Simulation summary

With r²SCAN+U, we obtain for Pb4Cu2O5 (space group No. 15) a unit-cell volume of 814.4 Å³ and a number of atoms in the cell of 44. With DFT (PBEsol), we obtain for CaMoSe4 (space group No. 88) a unit-cell volume of 637.4 Å³ and a number of atoms in the cell of 24.